First-principles data

Cs3PdF5 in P4/mbm by r2SCAN+rVV10 -> total spin moment 0.00 μB/formula unit
Nb8S in Amm2 by r2SCAN meta-GGA -> magnetic moment 0.00 μB per formula unit
FeCoPtMn in Pmmm by DFT (PBEsol) (remark: not the ground state) -> total magnetic moment 4.10 μB per formula unit
VCoCu in I4mm by DFT-LDA -> magnetic moment 0.00 μB/formula unit
Si8Te7Se in R3m by r2SCAN+rVV10 -> magnetic moment 0.00 μB/formula unit
Co8Ni4As4P in I4/m by DFT (PBE) -> magnetic moment per formula unit 0.14 μB
Y6Pd2Zn in Immm by DFT (PBEsol) -> magnetic moment per formula unit 0.00 μB
C15 NbCo2 by r2SCAN meta-GGA -> net moment per formula unit 3.34 μB
YbMnIn5 in P4/mmm by DFT (PBEsol) (remark: 4f moments left out; another spin order may be lower) -> magnetic moment per formula unit 2.89 μB
NaFeO3 in R-3 by HSE12 -> magnetic moment 0.00 μB/formula unit
CrBN2 in P-6m2 by r2SCAN+rVV10 (remark: another spin order may be lower) -> net magnetisation per formula unit 2.08 μ_B
ThRu4Ge2 in P42/mnm by r2SCAN meta-GGA -> net moment per formula unit 0.00 μB
Sr2FeO2F2 in I4/mmm by HSE06 hybrid DFT (remark: another spin order may be lower) -> net moment 4.00 μB/formula unit
LiSbTe2 in R-3m by r2SCAN meta-GGA -> magnetic moment 0.00 μB/formula unit
Na2Ag2Ge in Fdd2 by r2SCAN meta-GGA -> total spin moment per formula unit 0.00 μB
K3CeP2S8 in P21/c by r2SCAN+rVV10 -> net magnetic moment 1.00 μB/formula unit
Ag2SnBr6 in P-31m by r2SCAN+rVV10 -> magnetic moment 0.00 μB per formula unit
Pt12CoNi2 in I4/m by r2SCAN meta-GGA (remark: another spin order may be lower) -> net magnetic moment 8.67 μB per formula unit
Fe2Co3Ag3 in P4mm by AM05 (remark: another spin order may be lower) -> magnetic moment 10.66 μB/formula unit
CaGdCo4As4 in P4/mmm by r2SCAN meta-GGA (remark: the magnetic order is undecided) -> total magnetic moment per formula unit 10.61 μB
Pb2OF2 in P42/mcm by r2SCAN+rVV10 -> magnetic moment per formula unit 0.00 μB
SnH2·NH3·H2O in P21 by r2SCAN+rVV10 -> magnetic moment per formula unit 0.00 μB
Nb2Ru3In in P4/mmm by r2SCAN meta-GGA -> total magnetic moment per formula unit 0.00 μB
olivine-type beryllium aluminate by PBE0 -> total spin moment 0.00 μB per formula unit